Computed values

crystal & symmetry & method & result \\
\hline
tetragonal Cs1 Li1 N6 & P4/m & r²SCAN & calculated E$_g$ (direct) 3.99 eV \\
orthorhombic Ca1 F7 Ta1 & Cmcm & HSE06 & calculated E$_g$ (direct) 7.26 eV; density ρ 3.72 g cm⁻³; decomposition energy (negative if stable) -49 meV/atom \\
cubic Bi1 Ca1 Li1 & F$\bar{4}$3m & HSE06 & calculated E$_g$ (direct) 1.94 eV; density ρ 4.51 g cm⁻³ \\
orthorhombic F3 Pb1 Rb1 & Pnma & HSE06 & calculated E$_g$ (direct) 5.44 eV \\
orthorhombic Co1 O4 V1 & Cmmm & HSE06 & calculated E$_g$ (direct) 0.76 eV; density ρ 5.35 g cm⁻³ \\
trigonal F2 Hf1 O1 & P3$_1$21 & r²SCAN & calculated E$_g$ (direct) 5.85 eV \\
orthorhombic F6 Fe1 Tl2 V1 & Immm & r2SCAN+U & calculated E$_g$ (direct) 1.46 eV \\
SrPb2Cl6 & P31m & vdW-DF-cx & calculated E$_g$ (direct) 3.08 eV \\
rhombohedral Ag5 F3 & R32 & HSE06 & calculated E$_g$ (direct) 2.75 eV; density ρ 6.33 g cm⁻³; decomposition energy (negative if stable) 55 meV/atom \\
SrHgF4 & C2/c & HSE06 & calculated E$_g$ (direct) 4.40 eV \\
orthorhombic I1 N1 O1 & Pnma & HSE06 & calculated E$_g$ (direct) 2.02 eV \\
orthorhombic B2 Cs1 Nb1 O6 & Pmn2$_1$ & GGA-PBE & calculated E$_g$ (direct) 3.64 eV \\